DFT results

DFT (r2SCAN) gives Ca₂MnIrSi₂ (space group No. 129) a unit cell volume of 241.2 Å³ and a number of formula units Z of 2.
DFT (PBEsol) predicts that BiAuTe₂ (space group No. 160) has a unit cell volume (hexagonal axes, 12 atoms) of 387.4 Å³.
HSEsol gives MnPt₅Ga₄ (space group No. 123) a unit cell volume of 145.7 Å³ and a number of atoms in the cell of 10.
DFT (PBEsol) predicts that Pd₅Zn (space group No. 189) has a conventional cell volume of 86.22 Å³ and a number of formula units Z of 1.
DFT (PBEsol) predicts that forsterite (Mg₂SiO₄) (space group No. 62) has a volume of the conventional unit cell of 291.5 Å³, a number of formula units Z of 4 and a volume per atom of 10.41 Å³.
EAM (force field) predicts that FePt₄Co₃ (space group No. 115) has a cell volume (8 atoms) of 102.9 Å³.
vdW-DF-cx predicts that LiZnN (space group F-43m) has a unit cell volume of 116.0 Å³ and a number of formula units Z of 4.
DFT (PBEsol) predicts that BaNi₂As₂ (space group No. 12) has a unit cell volume of 193.0 Å³ and a number of atoms in the cell of 10.
DFT (r2SCAN) predicts that ordered MgS₀.₂₅Te₀.₇₅ (space group No. 156) has a volume of the unit cell (8 atoms) of 246.3 Å³.
DFT (LDA) gives HfTi3Ge4 (space group Pmmm) a cell volume of 127.3 Å³, a number of atoms in the cell of 8 and a volume per atom of 15.91 Å³.
DFT (PBEsol) predicts that Ti2FeZn3 (space group R-3m) (remark: doubtful) has a cell volume (hexagonal axes) of 249.0 Å³ and a number of formula units Z of 3.
DFT (LDA) gives SiGe₃ (space group No. 115) a volume of the unit cell of 84.75 Å³, a number of formula units Z of 1 and a volume per atom of 21.19 Å³.
SevenNet-l3i5 (machine-learned potential) predicts that NbSi₂CGe₂ (space group No. 156) has a unit cell volume (Z = 1) of 97.71 Å³.
MACE-MPA-0+D3(BJ) (machine-learned potential) predicts that Zn₂ScGa₃O₈ (space group No. 166) has a unit cell volume (hexagonal axes, 42 atoms) of 462.1 Å³.
DFT (LDA) predicts that FeNi (space group No. 51) has a cell volume V (Z = 2) of 40.98 Å³.
MACE-MPA-0+D3(BJ) (machine-learned potential) predicts that TiNiGe (space group Pnma) has a cell volume V of 163.3 Å³ and a number of atoms in the cell of 12.
PBE+U gives Mn₅Ni₃O₁₂ (space group No. 204) a unit cell volume (40 atoms) of 388.8 Å³.
DFT (r2SCAN) gives Cd₄ZnO₅ (space group No. 160) a conventional cell volume (hexagonal axes) of 460.1 Å³ and a number of formula units Z of 3.
DFT (r2SCAN) gives ordered Sr₀.₅Ca₀.₅VO₃ (space group No. 225) a unit-cell volume of 440.8 Å³, a number of atoms in the cell of 40 and a volume per atom of 11.02 Å³.
SevenNet-l3i5 (machine-learned potential) predicts that V₆CrMo₃Al₂ (space group No. 107) has a cell volume V of 342.6 Å³ and a number of atoms in the cell of 24.
DFT (r2SCAN) predicts that ScTiSi (space group No. 129) has a cell volume of 109.1 Å³ and a number of atoms in the cell of 6.
optPBE-vdW predicts that VCrMo₂C₂N₂ (space group No. 164) has a volume of the conventional unit cell (16 atoms) of 152.5 Å³ and a volume per atom of 9.533 Å³.
hybrid DFT (HSE06) predicts that La₈Pt₂Se₂TeS₃ (space group No. 12) has a volume of the conventional unit cell of 890.6 Å³, a number of formula units Z of 2 and a volume per atom of 27.83 Å³.
DFT (PBE) gives Y₄ZrCo₂₅ (space group No. 65) a unit cell volume of 816.6 Å³, a number of atoms in the cell of 60 and a volume per atom of 13.61 Å³.
r²SCAN+rVV10 gives SnF₄ (space group No. 43) a cell volume V of 511.2 Å³ and a number of formula units Z of 8.
MACE-MPA-0 (machine-learned potential) gives Rb2PbSe2O8 (space group R-3m) a unit cell volume (hexagonal axes) of 685.4 Å³ and a number of atoms in the cell of 39.
DFT (r2SCAN) gives Cs₃Au₆Tl₅ (space group No. 71) a volume of the conventional unit cell (Z = 2) of 857.6 Å³.
DFT (PBEsol) predicts that CrFeHgZn (space group No. 99) (remark: not the ground state) has a cell volume (4 atoms) of 58.72 Å³.
rev-vdW-DF2 predicts that hexagonal CrH has a unit-cell volume (4 atoms) of 26.52 Å³.
DFT (r2SCAN) gives Sr₂Pd₁₂Ga₇ (space group No. 174) a conventional cell volume (21 atoms) of 356.8 Å³.
DFT (PBE) predicts that β-SiC has a volume of the unit cell (8 atoms) of 84.01 Å³ and a volume per atom of 10.50 Å³.
DFT (r2SCAN) predicts that hexagonal MnFeP has a unit cell volume (9 atoms) of 103.4 Å³.